Simulation summary

[r2SCAN] Sr(RuₓAs₁₋ₓ)₂O₆ (x = 0.25) (P3̄1m), substitutionally disordered alloy: volume per atom = 12.8 Å³ per atom
[r2SCAN] cubic calcium difluoride (Fm3̄m), vacancy-fluorine pair (V_Ca–Fᵢ) (remark: the host may rearrange around v_Ca–F_i(+1); the host may rearrange around v_Ca(+1); a lower state of v_Ca(+1) may be missing): association energy (energy cost of separating the pair) for (V_Ca–Fᵢ)⁺¹ formed from V_Ca⁺¹ + Fᵢ⁰ = 0.93 eV
[PBE0] baddeleyite-type hafnium(IV) oxide, nitrogen-for-oxygen substitution (NO): metastable (+4/+3) level relative to the valence band maximum = 1.70 eV, metastable (+3/+2) level relative to the valence band maximum = 1.58 eV, metastable (+2/+1) level relative to the valence band maximum = 2.20 eV, metastable (+1/0) level relative to the valence band maximum = 2.12 eV, metastable (0/-1) level relative to the valence band maximum = 1.98 eV
[strained cells' levels (r2SCAN, without spin-orbit coupling)] monoclinic PbSn₂GeTe₄ (Pm): hole deformation potential Ξh = 3.2 eV
[r2SCAN shifted to the HSE06 gap] α-bismuth tin oxide (Cc): refractive index in the long-wavelength limit = 2.18, high-frequency dielectric constant = 4.77, refractive index n (λ = 589 nm) = 2.26, long-wavelength birefringence = 0.020, Δn at 589 nm = 0.022, Abbe number (νd) = 23
[r2SCAN] tetragonal CaMg₂MnS₄ (I4/mmm): Ca root mean square displacement (1D RMSD) at 298 K = 0.085 Å, Mg root mean square displacement (1D RMSD) at 298 K = 0.109 Å, Mn root mean square displacement (1D RMSD) at 298 K = 0.113 Å, S root mean square displacement (1D RMSD) at 298 K = 0.089 Å
[r2SCAN with spin–orbit coupling] AlHTe (P1): SOC-induced valence-band spin splitting = 0.00 meV, conduction-band spin splitting = 110 meV
[r2SCAN with spin–orbit coupling] Rb3NaMn2Br8 (P-3m1): MAE density = -0.12 MJ/m³, magnetic anisotropy energy (MAE) = -0.19 meV per magnetic atom
[r2SCAN+rVV10] MgHgSe2 (P1), at 300 K: 50% thermal conductivity accumulation frequency at 100 nm grain size = 44 cm-1, 90% thermal conductivity accumulation frequency at 100 nm grain size = 111 cm-1
[HSE06] cubic Sc₂GeSe₄ (Fd3̄m), scandium antisite on the germanium site (ScGe): (+1/0) level relative to the valence band maximum = 1.23 eV, (+1/0) level's depth below the conduction band minimum = 0.02 eV
[r2SCAN] tetragonal PdPt₅ (P4/mmm): shear modulus = 58.9 GPa, elastic modulus = 164 GPa, Poisson's ratio (μ) = 0.39, theoretical density = 19.7 g/cm^3, bulk modulus (K) = 247 GPa
[r2SCAN] rhombohedral CdAl₄As₄Se (R3m), at T = 300 K: 50% thermal conductivity accumulation frequency at 100 nm grain size = 94 cm-1, 90% thermal conductivity accumulation frequency at 100 nm grain size = 148 cm-1
[r2SCAN with HSE06's shift] glassy Ge₀.₁₅As₀.₁₆Te₀.₆₉ (remark: a learned potential made the glass; this method failed a lab check: Tauc gap, between like materials): calculated optical band gap (Tauc) = 0.732 eV
[r2SCAN+U+rVV10] monoclinic Cs₃TlFe₂Cl₈ (C2): conduction-band effective mass = 12.00 m0
[r2SCAN] orthorhombic plumbous oxide (Ibam): calculated E_gap = 2.57 eV [expt.: PbO (tetragonal, P4/nmm): band gap = 1.9 eV (indirect)]
[r2SCAN with HSE06 band edges] CuHg2AlS4 (I-4), Hg on Cu's site (remark: further charges may be stable): (+1/0) level relative to the valence band maximum = 1.33 eV, (+1/0) level's depth below the conduction band minimum = 0.01 eV